First-principles data

Crystal & Space group & Functional & Remark & Energy of mixing from BaWO3 and PbWO3 in the Pm-3m structure [meV/atom] \\
\hline
BaPbW$_{2}$O$_{6}$ & Fm$\bar{3}$m, no. 225 & PET-OMAD-S (machine-learned potential) & doubtful: the cell and its end members may not have kept one structure & -2.306 \\